| Formula | Symmetry | Method | Result |
|---|---|---|---|
| tetragonal ScPd9Cu2 | P4/mmm, No. 123 | DFT-r2SCAN | unscreened plasma energy of free electrons 4.43 eV; least unscreened plasma energy over polarisations 4.06 eV; lowest plasmon 8.33 eV; plasmonic quality −ε1/ε2 at 633 nm 0.50; sunlight absorbed by an opaque piece 33 %; daylight through a 10 nm film 24 % |
| Yb2Pd3AuSi4 | P-4m2 | DFT-r2SCAN | unscreened plasma energy of free electrons 4.23 eV; least unscreened plasma energy over polarisations 4.11 eV; lowest plasmon 16.02 eV; plasmonic quality −ε1/ε2 at 633 nm 0.58; sunlight absorbed by an opaque piece 38 %; daylight through a 10 nm film 42 % |
| tetragonal LuCoGa5 | P4/mmm, No. 123 | DFT-r2SCAN | unscreened plasma energy of free electrons 4.86 eV; least unscreened plasma energy over polarisations 3.76 eV; lowest plasmon 15.08 eV; sunlight absorbed by an opaque piece 42 %; daylight through a 10 nm film 17 %; width of hyperbolic range 0.00 eV |
| orthorhombic Hf2IrPt5 | Pbam, No. 55 | DFT-r2SCAN | unscreened plasma energy of free electrons 3.26 eV; least unscreened plasma energy over polarisations 3.04 eV; lowest plasmon 13.57 eV; sunlight absorbed by an opaque piece 47 %; daylight through a 10 nm film 19 %; width of hyperbolic range 0.00 eV |
| monoclinic TaP4 | C2/c, No. 15 | DFT-r2SCAN | unscreened plasma energy of free electrons 3.73 eV; least unscreened plasma energy over polarisations 3.19 eV; sunlight absorbed by an opaque piece 54 %; daylight through a 10 nm film 31 %; width of hyperbolic range 0.00 eV; mean interband ε2 from 800 to 2500 nm 15 |
| monoclinic Pd3Bi2Sb2 | C2/m, No. 12 | DFT-r2SCAN | unscreened plasma energy of free electrons 4.92 eV; least unscreened plasma energy over polarisations 4.43 eV; lowest plasmon 15.08 eV; plasmonic quality −ε1/ε2 at 633 nm 0.58; sunlight absorbed by an opaque piece 32 %; daylight through a 10 nm film 22 % |
| orthorhombic Pd5Bi3 | Cmcm, No. 63 | DFT-r2SCAN | unscreened plasma energy of free electrons 3.69 eV; least unscreened plasma energy over polarisations 3.33 eV; lowest plasmon 12.56 eV; plasmonic quality −ε1/ε2 at 633 nm 0.35; sunlight absorbed by an opaque piece 35 %; daylight through a 10 nm film 23 % |
| orthorhombic Zr6IrZn5 | Cmmm, No. 65 | DFT-r2SCAN | unscreened plasma energy of free electrons 2.38 eV; least unscreened plasma energy over polarisations 2.12 eV; lowest plasmon 15.23 eV; sunlight absorbed by an opaque piece 43 %; daylight through a 10 nm film 19 %; width of hyperbolic range 0.00 eV |
| monoclinic Sr3Pt3Ga8 | C2/m, No. 12 | DFT-r2SCAN | unscreened plasma energy of free electrons 3.47 eV; least unscreened plasma energy over polarisations 2.31 eV; lowest plasmon 13.37 eV; plasmonic quality −ε1/ε2 at 633 nm 0.19; sunlight absorbed by an opaque piece 38 %; daylight through a 10 nm film 21 % |
| PdGeTe4 | P2/m | r2SCAN+rVV10 | unscreened plasma energy of free electrons 5.59 eV; least unscreened plasma energy over polarisations 5.31 eV; lowest plasmon 17.84 eV; plasmonic quality −ε1/ε2 at 633 nm 1.4; sunlight absorbed by an opaque piece 22 %; daylight through a 10 nm film 20 % |
| Ta5Ru6Al | Immm | DFT-r2SCAN | unscreened plasma energy of free electrons 3.46 eV; least unscreened plasma energy over polarisations 2.90 eV; lowest plasmon 23.53 eV; sunlight absorbed by an opaque piece 44 %; daylight through a 10 nm film 17 %; width of hyperbolic range 0.00 eV |
| tetragonal Hf2AuAl | P4/mmm, No. 123 | DFT-r2SCAN | unscreened plasma energy of free electrons 4.71 eV; least unscreened plasma energy over polarisations 3.54 eV; lowest plasmon 14.68 eV; plasmonic quality −ε1/ε2 at 633 nm 0.14; sunlight absorbed by an opaque piece 40 %; daylight through a 10 nm film 26 % |
| tetragonal Ca2La2Ir | P4/mmm, No. 123 | DFT-r2SCAN | unscreened plasma energy of free electrons 2.78 eV; least unscreened plasma energy over polarisations 2.56 eV; lowest plasmon 10.42 eV; plasmonic quality −ε1/ε2 at 633 nm 0.18; sunlight absorbed by an opaque piece 43 %; daylight through a 10 nm film 34 % |
| cubic CoPtP | F-43m, No. 216 | DFT-r2SCAN | unscreened plasma energy of free electrons 4.91 eV; lowest plasmon 22.14 eV; plasmonic quality −ε1/ε2 at 633 nm 0.02; sunlight absorbed by an opaque piece 43 %; daylight through a 10 nm film 22 %; mean interband ε2 from 800 to 2500 nm 22 |
| YOsB2 | Pnma | DFT-r2SCAN | unscreened plasma energy of free electrons 1.95 eV; least unscreened plasma energy over polarisations 1.69 eV; lowest plasmon 20.17 eV; sunlight absorbed by an opaque piece 52 %; daylight through a 10 nm film 24 %; width of hyperbolic range 0.00 eV |
| tetragonal Mg9In2Al | P4/mmm, No. 123 | DFT-r2SCAN | unscreened plasma energy of free electrons 7.55 eV; least unscreened plasma energy over polarisations 7.27 eV; lowest plasmon 11.61 eV; plasmonic quality −ε1/ε2 at 633 nm 1.6; sunlight absorbed by an opaque piece 16 %; daylight through a 10 nm film 18 % |
| MnPdAs | P-62m | DFT-r2SCAN | unscreened plasma energy of free electrons 3.42 eV; least unscreened plasma energy over polarisations 3.03 eV; lowest plasmon 16.30 eV; sunlight absorbed by an opaque piece 47 %; daylight through a 10 nm film 32 %; width of hyperbolic range 0.00 eV |
| cubic Na6AgCl8 | Fm-3m, No. 225 | DFT-r2SCAN | unscreened plasma energy of free electrons 0.66 eV; lowest plasmon 0.53 eV; width of clear window above plasmon 0.80 eV; sunlight absorbed by an opaque piece 92 %; daylight through a 10 nm film 88 %; mean interband ε2 from 800 to 2500 nm 0.40 |
| ScMg2SnC | P4/mmm | DFT-r2SCAN | unscreened plasma energy of free electrons 4.56 eV; least unscreened plasma energy over polarisations 3.98 eV; lowest plasmon 15.03 eV; plasmonic quality −ε1/ε2 at 633 nm 0.27; sunlight absorbed by an opaque piece 46 %; daylight through a 10 nm film 41 % |
| BaAg3Si | P4/nmm | DFT-r2SCAN | unscreened plasma energy of free electrons 4.16 eV; least unscreened plasma energy over polarisations 3.32 eV; sunlight absorbed by an opaque piece 46 %; daylight through a 10 nm film 27 %; width of hyperbolic range 0.00 eV; mean interband ε2 from 800 to 2500 nm 13 |
| Ba4SrSb3O12 | Im-3m | DFT-r2SCAN | unscreened plasma energy of free electrons 2.00 eV; lowest plasmon 0.97 eV; interband onset 4.14 eV; width of clear window above plasmon 3.18 eV; sunlight absorbed by an opaque piece 84 %; daylight through a 10 nm film 96 % |
| orthorhombic Zr3P2 | Pnma, No. 62 | DFT-r2SCAN | unscreened plasma energy of free electrons 2.25 eV; least unscreened plasma energy over polarisations 1.88 eV; lowest plasmon 18.56 eV; sunlight absorbed by an opaque piece 47 %; daylight through a 10 nm film 30 %; width of hyperbolic range 0.00 eV |
| hexagonal Ca3Mg5Ag | P-62m, No. 189 | DFT-r2SCAN | unscreened plasma energy of free electrons 5.27 eV; least unscreened plasma energy over polarisations 5.12 eV; lowest plasmon 9.85 eV; plasmonic quality −ε1/ε2 at 633 nm 1.3; sunlight absorbed by an opaque piece 20 %; daylight through a 10 nm film 42 % |
| orthorhombic TiNbAuZn | Pmmm, No. 47 | DFT-r2SCAN | unscreened plasma energy of free electrons 4.73 eV; least unscreened plasma energy over polarisations 4.43 eV; lowest plasmon 4.83 eV; width of clear window above plasmon 0.00 eV; plasmonic quality −ε1/ε2 at 633 nm 0.18; sunlight absorbed by an opaque piece 37 % |
| hexagonal DyIrIn | P-62m, No. 189 | DFT-r2SCAN | unscreened plasma energy of free electrons 3.27 eV; least unscreened plasma energy over polarisations 2.66 eV; lowest plasmon 13.93 eV; plasmonic quality −ε1/ε2 at 633 nm 0.11; sunlight absorbed by an opaque piece 42 %; daylight through a 10 nm film 30 % |
| fcc Nd | Fm-3m | DFT-r2SCAN | unscreened plasma energy of free electrons 4.99 eV; lowest plasmon 6.72 eV; plasmonic quality −ε1/ε2 at 633 nm 0.54; sunlight absorbed by an opaque piece 34 %; daylight through a 10 nm film 25 %; mean interband ε2 from 800 to 2500 nm 41 |
| β-PdZn | P4/mmm, No. 123 | DFT-r2SCAN | unscreened plasma energy of free electrons 7.43 eV; least unscreened plasma energy over polarisations 6.38 eV; plasmonic quality −ε1/ε2 at 633 nm 0.63; sunlight absorbed by an opaque piece 32 %; daylight through a 10 nm film 39 %; width of hyperbolic range 0.00 eV |
| tetragonal VCo9Al2 | P4/mmm, No. 123 | DFT-r2SCAN | unscreened plasma energy of free electrons 3.44 eV; least unscreened plasma energy over polarisations 2.41 eV; lowest plasmon 17.45 eV; plasmonic quality −ε1/ε2 at 633 nm 0.35; sunlight absorbed by an opaque piece 36 %; daylight through a 10 nm film 20 % |
| hexagonal ordered Zr2In0.5Ga0.5N | P-6m2, No. 187 | DFT-r2SCAN | unscreened plasma energy of free electrons 3.37 eV; least unscreened plasma energy over polarisations 1.63 eV; lowest plasmon 14.68 eV; sunlight absorbed by an opaque piece 45 %; daylight through a 10 nm film 19 %; width of hyperbolic range 0.00 eV |
| Hf4ZnC2S | P-6m2 | DFT-r2SCAN | unscreened plasma energy of free electrons 3.65 eV; least unscreened plasma energy over polarisations 1.73 eV; lowest plasmon 20.37 eV; plasmonic quality −ε1/ε2 at 633 nm 0.06; sunlight absorbed by an opaque piece 49 %; daylight through a 10 nm film 38 % |
| orthorhombic Nb6Ru5Cu | Immm, No. 71 | DFT-r2SCAN | unscreened plasma energy of free electrons 4.32 eV; least unscreened plasma energy over polarisations 4.04 eV; lowest plasmon 13.12 eV; sunlight absorbed by an opaque piece 35 %; daylight through a 10 nm film 14 %; width of hyperbolic range 0.00 eV |
| monoclinic Ta2PdSe4S2 | C2/m, No. 12 | r2SCAN+rVV10 | unscreened plasma energy of free electrons 1.62 eV; least unscreened plasma energy over polarisations 0.35 eV; lowest plasmon 20.53 eV; sunlight absorbed by an opaque piece 65 %; daylight through a 10 nm film 40 %; width of hyperbolic range 0.20 eV |